Simulation summary

sodium cyanate (NaOCN) (Cm, monoclinic); DFT (r2SCAN); unit cell volume 109.9 Å³; number of formula units Z 2
AgZn2GaTe4 (I-42m, tetragonal); optPBE-vdW; unit cell volume (Z = 2) 495.7 Å³
Pd4AuAgSn4 (Pm, monoclinic); hybrid DFT (HSE06); unit cell volume (10 atoms) 194.1 Å³
RbAuSeO2 (C2/c); MACE-MPA-0 (machine-learned potential) (remark: doubtful: it relaxed to a cell whose proportions differ from the given one's by over 8%); unit cell volume (Z = 4) 525.6 Å³